First-principles data

Calculations on Sc2MoN4 (P21212) with r²SCAN yield a net magnetic moment per formula unit of 0.00 μB.
Calculations on CdPuO4 (Cmmm) with r²SCAN yield a magnetic moment per formula unit of 0.00 μB.
Calculations on Dy3Zn3Si2Ge (P-62m) with HSE (remark: another spin order may be lower) yield a total magnetic moment of 15.92 μB/formula unit.
With r²SCAN, we obtain for antiperovskite SrPt<sub>3</sub>P a net moment per formula unit of 0.00 μB.
With GGA-PBE, we obtain for MoVTe4 (P-6m2) a net magnetic moment of 0.94 μB per formula unit.
Calculations on tetragonal NbFeNi<sub>2</sub> (I4/mmm) with HSEsol yield a total magnetic moment of 2.45 μB/formula unit.
Calculations on Ti3O5 (C2/m) with r2SCAN+U yield a net magnetic moment per formula unit of 0.00 μB.
Calculations on NdIrInAl4 (P4/mmm) with GGA-PBEsol (remark: another spin order may be lower) yield a magnetic moment per formula unit of 3.34 μB.
With GGA-PBE, we obtain for tetragonal Nb<sub>2</sub>RuPdSn<sub>2</sub> (I-42d) a magnetic moment of 0.00 μB/formula unit.
With r2SCAN+rVV10, we obtain for Hf2OsIr (Fm-3m) a net magnetic moment of 0.5 μB per formula unit.
With r2SCANh, we obtain for monoclinic Ga<sub>3</sub>Ge<sub>2</sub>AsSe<sub>3</sub> (P2<sub>1</sub>) a magnetic moment of 0.00 μB/formula unit.
With HSE, we obtain for UCo5Si3 (P4/mmm) (remark: another spin order may be lower) a magnetic moment of 6.79 μB/formula unit.
With r²SCAN, we obtain for rhombohedral Zr<sub>2</sub>V<sub>3</sub>Fe (R-3m) a net magnetic moment per formula unit of 1.07 μB.
Calculations on monoclinic KLuZrSe<sub>4</sub> (P2/m) with r²SCAN yield a net moment of 0.00 μB per formula unit.
With HSE, we obtain for V2SSeTe2 (#160) (remark: another spin order may be lower) a net magnetic moment of 2.21 μB/formula unit.
Calculations on NaCa4Ag2Te6 (R-3m) with r²SCAN yield a magnetic moment of 0.00 μB per formula unit.
Calculations on tetragonal CaGeP<sub>2</sub> (I-42d) with r2SCAN+rVV10 yield a magnetic moment of 0.00 μB per formula unit.
Calculations on tetragonal Sr<sub>2</sub>EuTl<sub>3</sub> (P4/mmm) with r²SCAN yield a magnetic moment of 0.00 μB per formula unit.
With r²SCAN, we obtain for Li3PdSi (R3m) a magnetic moment of 0.00 μB per formula unit.
Calculations on tetragonal diiron arsenide (P4/nmm) with r²SCAN (remark: other calculations of this phase find no net moment) yield a magnetic moment of 4.88 μB per formula unit.
With r²SCAN, we obtain for orthorhombic barium zinc fluoride (Cmc2<sub>1</sub>) a total magnetic moment of 0.00 μB per formula unit.
With r²SCAN, we obtain for tetragonal U<sub>2</sub>NiC<sub>2</sub> (I4/mmm) a total spin moment of 0.00 μB/formula unit.
Calculations on orthorhombic Zr<sub>2</sub>MnGeSi<sub>3</sub> (Cmcm) with GGA-PBE (remark: another spin order may be lower) yield a total spin moment of 2.1 μB/formula unit.
With PBEsol+SOC, we obtain for orthorhombic LaCo<sub>4</sub>Si (Cmmm) (remark: other calculations of this phase find no net moment) a net magnetic moment of 2.90 μB per formula unit.